{"compound": "RbAu3Te2", "space_group": "P-3m1", "method": "r2SCAN+rVV10", "unit-cell volume [Å³]": 191.6, "number of formula units Z": 1}
{"compound": "Ra2SrCl6", "space_group": "Immm", "method": "r2SCAN+rVV10", "cell volume (18 atoms) [Å³]": 585.0, "volume per atom [Å³]": 32.50}